Mo4W3Nb2 (P-3m1) was studied in DFT-r2SCAN, where its logarithmic moment ω_log of the Eliashberg spectral function at the r2SCAN level equals 21.8 meV and its twice the first moment of the Eliashberg function α²F(ω) in r2SCAN equals 143 meV². tetragonal Nb4N3 was studied in DFT-r2SCAN, where its logarithmic moment ω_log of the Eliashberg spectral function at the r2SCAN level equals 20.7 meV, its London magnetic penetration depth of the defect-free crystal from r2SCAN equals 49 nm, its ξ0 (clean limit, r2SCAN) equals 41 nm, its r2SCAN superconducting gap anisotropy on the Fermi surface equals 120 % and its twice the first moment of the Eliashberg function α²F(ω) in r2SCAN equals 783 meV². Within DFT-r2SCAN, Mo3CH2 (Immm) is found to have a logarithmic moment ω_log of the Eliashberg spectral function at the r2SCAN level of 26.0 meV, a London magnetic penetration depth of the defect-free crystal from r2SCAN of 48 nm, a ξ0 (clean limit, r2SCAN) of 48 nm, a r2SCAN superconducting gap anisotropy on the Fermi surface of 31 %, a twice the first moment of the Eliashberg function α²F(ω) in r2SCAN of 1148 meV² and a thermodynamic critical field Hc at 0 K of 110 mT. Within DFT-r2SCAN, PbNb6Te (P4/nmm) is found to have a logarithmic moment ω_log of the Eliashberg spectral function at the r2SCAN level of 13.7 meV, a London magnetic penetration depth of the defect-free crystal from r2SCAN of 102 nm, a ξ0 (clean limit, r2SCAN) of 57 nm, a r2SCAN superconducting gap anisotropy on the Fermi surface of 77 % and a twice the first moment of the Eliashberg function α²F(ω) in r2SCAN of 200 meV². tantalum diboride (R-3m) was studied in DFT-r2SCAN, where its logarithmic moment ω_log of the Eliashberg spectral function at the r2SCAN level equals 32.6 meV and its twice the first moment of the Eliashberg function α²F(ω) in r2SCAN equals 847 meV².